First-principles data

## Al1 Pd1 Ti1 in P63/mmc, No. 194
r²SCAN results
log moment slope with log volume: 3.78
hydrostatic bulk modulus: 139 GPa